Compound & Space group & Case & Theory & Remark & Result \\
\hline
Co5Ga8 & I4_1/a, #88 & double counting: fixed, bands: r2scan, kelvin: 600 & r2SCAN+DMFT at 600 K with a fixed double counting, paramagnetic, with an assumed rate for phonons & with mostly assumed scattering & DMFT resistivity at 600 K 182 μΩ cm; Seebeck coefficient S at T = 600 K from dynamical mean-field theory -3 μV K⁻¹ \\
BCoFe & Fmmm, #69 & - & r2SCAN+DMFT at 600 K with a fixed double counting, paramagnetic, with an assumed rate for phonons & - & DMFT resistivity at 600 K 71.2 μΩ cm \\